Calculated properties

r²SCAN+rVV10 predicts that TaO2(NO3) (P-1) has a unit cell volume of 333.5 Å³ and a number of atoms in the cell of 28.
PET-MAD-S 1.6 (machine-learned potential) predicts that TaGeC₂ (P6₃mc, no. 186) has a unit cell volume (8 atoms) of 105.9 Å³.
r²SCAN+D4 gives VOF3 (Cmcm) a unit cell volume of 231.4 Å³, a number of formula units Z of 4 and a volume per atom of 11.57 Å³.
PBEsol predicts that ordered Sc₀.₅Ga₀.₅N (Imma, no. 74) has a unit cell volume of 331.3 Å³ and a number of atoms in the cell of 32.